monoclinic Mn$_2$Se$_3$S (Pm) was studied in r2SCAN+rVV10, where its vibrational entropy S$_{vib}$ at T = 50 K equals 18.0 J/(mol K), its vibrational entropy S$_{vib}$ at T = 100 K equals 60.0 J/(mol K), its vibrational entropy S$_{vib}$ at T = 200 K equals 136.2 J/(mol K), its vibrational entropy S$_{vib}$ at T = 298 K equals 189.6 J/(mol K), its vibrational entropy S$_{vib}$ at T = 600 K equals 289.8 J/(mol K) and its vibrational entropy S$_{vib}$ at T = 1000 K equals 365.4 J/(mol K).

triclinic In$_2$SiS$_3$ (P$\bar{1}$) was studied in r2SCAN+rVV10, where its vibrational entropy S$_{vib}$ at T = 50 K equals 53.4 J/(mol K), its vibrational entropy S$_{vib}$ at T = 100 K equals 106.8 J/(mol K), its vibrational entropy S$_{vib}$ at T = 200 K equals 181.2 J/(mol K), its vibrational entropy S$_{vib}$ at T = 298 K equals 232.2 J/(mol K), its vibrational entropy S$_{vib}$ at T = 600 K equals 330.6 J/(mol K) and its vibrational entropy S$_{vib}$ at T = 1000 K equals 405.6 J/(mol K).

BaIrF6 (R-3) was studied in r2SCAN, where its vibrational entropy S$_{vib}$ at T = 50 K equals 25.6 J/(mol K), its vibrational entropy S$_{vib}$ at T = 100 K equals 72.8 J/(mol K), its vibrational entropy S$_{vib}$ at T = 200 K equals 156.0 J/(mol K), its vibrational entropy S$_{vib}$ at T = 298 K equals 219.2 J/(mol K), its vibrational entropy S$_{vib}$ at T = 600 K equals 345.6 J/(mol K) and its vibrational entropy S$_{vib}$ at T = 1000 K equals 444.0 J/(mol K).

Within r2SCAN+rVV10, rhombohedral Rb$_8$I$_4$Br$_3$Cl (R$\bar{3}$m) is found to have a vibrational entropy S$_{vib}$ at T = 50 K of 221 J/(mol K), a vibrational entropy S$_{vib}$ at T = 100 K of 450 J/(mol K), a vibrational entropy S$_{vib}$ at T = 200 K of 712 J/(mol K), a vibrational entropy S$_{vib}$ at T = 298 K of 869 J/(mol K), a vibrational entropy S$_{vib}$ at T = 600 K of 1147 J/(mol K) and a vibrational entropy S$_{vib}$ at T = 1000 K of 1350 J/(mol K).

chalcomenite (CuSeO$_3$·2H$_2$O) was studied in r2SCAN, where its vibrational entropy S$_{vib}$ at T = 50 K equals 14 J/(mol K), its vibrational entropy S$_{vib}$ at T = 100 K equals 48 J/(mol K), its vibrational entropy S$_{vib}$ at T = 200 K equals 114 J/(mol K), its vibrational entropy S$_{vib}$ at T = 298 K equals 172 J/(mol K), its vibrational entropy S$_{vib}$ at T = 600 K equals 300 J/(mol K) and its vibrational entropy S$_{vib}$ at T = 1000 K equals 412 J/(mol K).

rhombohedral KNdTe$_2$ (R$\bar{3}$m) was studied in r2SCAN+rVV10, where its vibrational entropy S$_{vib}$ at T = 50 K equals 31.6 J/(mol K), its vibrational entropy S$_{vib}$ at T = 100 K equals 80.4 J/(mol K), its vibrational entropy S$_{vib}$ at T = 200 K equals 143.2 J/(mol K), its vibrational entropy S$_{vib}$ at T = 298 K equals 182.0 J/(mol K), its vibrational entropy S$_{vib}$ at T = 600 K equals 250.8 J/(mol K) and its vibrational entropy S$_{vib}$ at T = 1000 K equals 301.6 J/(mol K).

In experiments on ZnWO4 (P2/c), the standard entropy is 130 J/(mol K) (298 K). monoclinic ZnWO$_4$ (zinc tungsten oxide) (C2/c) was studied in r2SCAN+rVV10, where its vibrational entropy S$_{vib}$ at T = 50 K equals 10.8 J/(mol K), its vibrational entropy S$_{vib}$ at T = 100 K equals 34.8 J/(mol K), its vibrational entropy S$_{vib}$ at T = 200 K equals 82.2 J/(mol K), its vibrational entropy S$_{vib}$ at T = 298 K equals 121.8 J/(mol K), its vibrational entropy S$_{vib}$ at T = 600 K equals 209.4 J/(mol K) and its vibrational entropy S$_{vib}$ at T = 1000 K equals 281.4 J/(mol K).

CuInSeS (Cc) was studied in r2SCAN, where its vibrational entropy S$_{vib}$ at T = 50 K equals 21.6 J/(mol K), its vibrational entropy S$_{vib}$ at T = 100 K equals 56.0 J/(mol K), its vibrational entropy S$_{vib}$ at T = 200 K equals 109.6 J/(mol K), its vibrational entropy S$_{vib}$ at T = 298 K equals 145.6 J/(mol K), its vibrational entropy S$_{vib}$ at T = 600 K equals 212.8 J/(mol K) and its vibrational entropy S$_{vib}$ at T = 1000 K equals 263.6 J/(mol K).

Within r2SCAN, orthorhombic Sr$_2$La$_2$O$_5$ (Cmce) is found to have a vibrational entropy S$_{vib}$ at T = 50 K of 20.7 J/(mol K), a vibrational entropy S$_{vib}$ at T = 100 K of 74.7 J/(mol K), a vibrational entropy S$_{vib}$ at T = 200 K of 174.6 J/(mol K), a vibrational entropy S$_{vib}$ at T = 298 K of 249.3 J/(mol K), a vibrational entropy S$_{vib}$ at T = 600 K of 396.0 J/(mol K) and a vibrational entropy S$_{vib}$ at T = 1000 K of 508.5 J/(mol K).

Within r2SCAN+rVV10, monoclinic BiInS$_3$ (P2$_1$/m) is found to have a vibrational entropy S$_{vib}$ at T = 50 K of 28.0 J/(mol K), a vibrational entropy S$_{vib}$ at T = 100 K of 68.0 J/(mol K), a vibrational entropy S$_{vib}$ at T = 200 K of 134.0 J/(mol K), a vibrational entropy S$_{vib}$ at T = 298 K of 179.0 J/(mol K), a vibrational entropy S$_{vib}$ at T = 600 K of 263.0 J/(mol K) and a vibrational entropy S$_{vib}$ at T = 1000 K of 326.0 J/(mol K).

Within r2SCAN, CsZn4As3 (#123) is found to have a vibrational entropy S$_{vib}$ at T = 50 K of 60.0 J/(mol K), a vibrational entropy S$_{vib}$ at T = 100 K of 146.4 J/(mol K), a vibrational entropy S$_{vib}$ at T = 200 K of 264.8 J/(mol K), a vibrational entropy S$_{vib}$ at T = 298 K of 340.0 J/(mol K), a vibrational entropy S$_{vib}$ at T = 600 K of 477.6 J/(mol K) and a vibrational entropy S$_{vib}$ at T = 1000 K of 578.4 J/(mol K).

tetragonal K$_2$Na$_4$Be$_2$O$_5$ (P4$_2$/mnm) was studied in r2SCAN, where its vibrational entropy S$_{vib}$ at T = 50 K equals 17 J/(mol K), its vibrational entropy S$_{vib}$ at T = 100 K equals 72 J/(mol K), its vibrational entropy S$_{vib}$ at T = 200 K equals 190 J/(mol K), its vibrational entropy S$_{vib}$ at T = 298 K equals 283 J/(mol K), its vibrational entropy S$_{vib}$ at T = 600 K equals 478 J/(mol K) and its vibrational entropy S$_{vib}$ at T = 1000 K equals 636 J/(mol K).

Within r2SCAN+rVV10, CsNiCl3-type cesium cadmium tribromide (CsCdBr3) is found to have a vibrational entropy S$_{vib}$ at T = 50 K of 63.0 J/(mol K), a vibrational entropy S$_{vib}$ at T = 100 K of 129.0 J/(mol K), a vibrational entropy S$_{vib}$ at T = 200 K of 209.0 J/(mol K), a vibrational entropy S$_{vib}$ at T = 298 K of 257.5 J/(mol K), a vibrational entropy S$_{vib}$ at T = 600 K of 344.0 J/(mol K) and a vibrational entropy S$_{vib}$ at T = 1000 K of 407.5 J/(mol K).

Within r2SCAN, orthorhombic Na$_2$LuMoO$_4$(PO$_4$) (Ibca) is found to have a vibrational entropy S$_{vib}$ at T = 50 K of 38 J/(mol K), a vibrational entropy S$_{vib}$ at T = 100 K of 99 J/(mol K), a vibrational entropy S$_{vib}$ at T = 200 K of 211 J/(mol K), a vibrational entropy S$_{vib}$ at T = 298 K of 298 J/(mol K), a vibrational entropy S$_{vib}$ at T = 600 K of 485 J/(mol K) and a vibrational entropy S$_{vib}$ at T = 1000 K of 640 J/(mol K).

orthorhombic Ca$_2$TaN$_3$ (Cmc2$_1$) was studied in r2SCAN, where its vibrational entropy S$_{vib}$ at T = 50 K equals 7.8 J/(mol K), its vibrational entropy S$_{vib}$ at T = 100 K equals 29.4 J/(mol K), its vibrational entropy S$_{vib}$ at T = 200 K equals 78.6 J/(mol K), its vibrational entropy S$_{vib}$ at T = 298 K equals 120.0 J/(mol K), its vibrational entropy S$_{vib}$ at T = 600 K equals 209.4 J/(mol K) and its vibrational entropy S$_{vib}$ at T = 1000 K equals 282.6 J/(mol K).

Within r2SCAN, trigonal SrRuSbO$_6$ (P312) is found to have a vibrational entropy S$_{vib}$ at T = 50 K of 13.5 J/(mol K), a vibrational entropy S$_{vib}$ at T = 100 K of 46.8 J/(mol K), a vibrational entropy S$_{vib}$ at T = 200 K of 115.2 J/(mol K), a vibrational entropy S$_{vib}$ at T = 298 K of 175.5 J/(mol K), a vibrational entropy S$_{vib}$ at T = 600 K of 308.7 J/(mol K) and a vibrational entropy S$_{vib}$ at T = 1000 K of 417.6 J/(mol K).

Within r2SCAN, rhombohedral La$_2$MgPdO$_6$ (R$\bar{3}$) is found to have a vibrational entropy S$_{vib}$ at T = 50 K of 17 J/(mol K), a vibrational entropy S$_{vib}$ at T = 100 K of 59 J/(mol K), a vibrational entropy S$_{vib}$ at T = 200 K of 144 J/(mol K), a vibrational entropy S$_{vib}$ at T = 298 K of 216 J/(mol K), a vibrational entropy S$_{vib}$ at T = 600 K of 369 J/(mol K) and a vibrational entropy S$_{vib}$ at T = 1000 K of 491 J/(mol K).

Within r2SCAN+U, Fe3OF5 (C2/m) is found to have a vibrational entropy S$_{vib}$ at T = 50 K of 10.8 J/(mol K), a vibrational entropy S$_{vib}$ at T = 100 K of 48.6 J/(mol K), a vibrational entropy S$_{vib}$ at T = 200 K of 135.0 J/(mol K), a vibrational entropy S$_{vib}$ at T = 298 K of 204.3 J/(mol K), a vibrational entropy S$_{vib}$ at T = 600 K of 346.5 J/(mol K) and a vibrational entropy S$_{vib}$ at T = 1000 K of 458.1 J/(mol K).

Within r2SCAN+rVV10, monoclinic Zn(O$_2$)F$_2$ (P2/c) is found to have a vibrational entropy S$_{vib}$ at T = 50 K of 23.0 J/(mol K), a vibrational entropy S$_{vib}$ at T = 100 K of 58.5 J/(mol K), a vibrational entropy S$_{vib}$ at T = 200 K of 114.5 J/(mol K), a vibrational entropy S$_{vib}$ at T = 298 K of 154.5 J/(mol K), a vibrational entropy S$_{vib}$ at T = 600 K of 232.0 J/(mol K) and a vibrational entropy S$_{vib}$ at T = 1000 K of 292.5 J/(mol K).

When MoF5 (monoclinic, C2/m) is measured, the standard entropy is 178.7 J/(mol K) (298 K). orthorhombic MoF$_5$ (molybdenum(V) fluoride) (Pbcm) was studied in r2SCAN+U+rVV10, where its vibrational entropy S$_{vib}$ at T = 50 K equals 24.6 J/(mol K), its vibrational entropy S$_{vib}$ at T = 100 K equals 60.6 J/(mol K), its vibrational entropy S$_{vib}$ at T = 200 K equals 120.0 J/(mol K), its vibrational entropy S$_{vib}$ at T = 298 K equals 164.4 J/(mol K), its vibrational entropy S$_{vib}$ at T = 600 K equals 256.2 J/(mol K) and its vibrational entropy S$_{vib}$ at T = 1000 K equals 329.4 J/(mol K).

Experimentally, BeCl2 (Ibam) has a standard entropy of 82.7 J/(mol K) (orthorhombic, 298 K). Within r2SCAN+rVV10, alpha-beryllium dichloride (BeCl2) (Ibam) is found to have a vibrational entropy S$_{vib}$ at T = 50 K of 10.8 J/(mol K), a vibrational entropy S$_{vib}$ at T = 100 K of 27.9 J/(mol K), a vibrational entropy S$_{vib}$ at T = 200 K of 57.0 J/(mol K), a vibrational entropy S$_{vib}$ at T = 298 K of 79.5 J/(mol K), a vibrational entropy S$_{vib}$ at T = 600 K of 126.3 J/(mol K) and a vibrational entropy S$_{vib}$ at T = 1000 K of 162.9 J/(mol K).

Within r2SCAN, trigonal BaSbAsO$_6$ (P312) is found to have a vibrational entropy S$_{vib}$ at T = 50 K of 16.2 J/(mol K), a vibrational entropy S$_{vib}$ at T = 100 K of 48.6 J/(mol K), a vibrational entropy S$_{vib}$ at T = 200 K of 114.3 J/(mol K), a vibrational entropy S$_{vib}$ at T = 298 K of 171.9 J/(mol K), a vibrational entropy S$_{vib}$ at T = 600 K of 303.3 J/(mol K) and a vibrational entropy S$_{vib}$ at T = 1000 K of 411.3 J/(mol K).

triclinic Sr$_2$ZrVO$_6$ (P$\bar{1}$) was studied in r2SCAN+U, where its vibrational entropy S$_{vib}$ at T = 50 K equals 15 J/(mol K), its vibrational entropy S$_{vib}$ at T = 100 K equals 59 J/(mol K), its vibrational entropy S$_{vib}$ at T = 200 K equals 150 J/(mol K), its vibrational entropy S$_{vib}$ at T = 298 K equals 224 J/(mol K), its vibrational entropy S$_{vib}$ at T = 600 K equals 379 J/(mol K) and its vibrational entropy S$_{vib}$ at T = 1000 K equals 501 J/(mol K).

rhombohedral TlSmTe$_2$ (R$\bar{3}$m) was studied in r2SCAN+rVV10, where its vibrational entropy S$_{vib}$ at T = 50 K equals 47.2 J/(mol K), its vibrational entropy S$_{vib}$ at T = 100 K equals 100.8 J/(mol K), its vibrational entropy S$_{vib}$ at T = 200 K equals 165.6 J/(mol K), its vibrational entropy S$_{vib}$ at T = 298 K equals 204.4 J/(mol K), its vibrational entropy S$_{vib}$ at T = 600 K equals 273.6 J/(mol K) and its vibrational entropy S$_{vib}$ at T = 1000 K equals 324.4 J/(mol K).